Im3̄m tungsten(110) covered by Fm3̄m strontium fluoride (111) was studied in r²SCAN+rVV10 (remark: this method missed its lab check), where its static permittivity of the film along the normal equals 6.39. Within r2SCAN meta-GGA, Mn₂Al₁₃ in P1̄ is found to have an elastic constant (C44) of 22.5 GPa, an elastic constant (C55) of 62.8 GPa, an elastic constant (C66) of 36.8 GPa, an elastic constant (C14) of 4.9 GPa, an elastic constant (C15) of 4.3 GPa and an elastic constant (C16) of -1.2 GPa. Within r2SCAN meta-GGA, a Ba(NO₃)Cl(001) slab in Pnma (Cl-terminated, with Ba beneath, from the bulk band edges) is found to have a surface ionization energy of 7.14 eV. Within r2SCAN meta-GGA, Ni₂Ru₄Pt₃ in C2/m is found to have an electrons per atom (filled shells, Ni 3d) of 8.8, a band centre from the Fermi level (filled shells, Ni 3d) of -1.91 eV, an electrons per atom (filled shells, Ru 4d) of 7.2, a band centre from the Fermi level (filled shells, Ru 4d) of -3.23 eV, an electrons per atom (filled shells, Pt 5d) of 8.9 and a band centre from the Fermi level (filled shells, Pt 5d) of -4.00 eV. Zn₆SSe₄Te in P3m1 was studied in Stillinger-Weber (force field), where its elastic constant C44 equals 27.87 GPa, its Poisson's ratio (Hill average) equals 0.317, its longitudinal speed of sound in a polycrystal equals 4.921 km/s, its transverse speed of sound in a polycrystal equals 2.546 km/s and its elastic Debye temperature equals 296.6 K. MnGa₄O₈ in C2/m was studied in r2SCAN meta-GGA, where its shear modulus equals 80 GPa and its Young's modulus equals 207 GPa. Within r²SCAN+rVV10, Pb₆LaO₇Br in Cmcm is found to have a mean Bader basin volume (Pb) of 25.9 Å³, a mean Bader basin volume (La) of 18.2 Å³, a mean Bader basin volume (O) of 14.6 Å³ and a mean Bader basin volume (Br) of 36.9 Å³. Within MACE-MPA-0 (machine-learned potential), LaCuS₃ in R3̄c is found to have a bulk modulus of 91 GPa.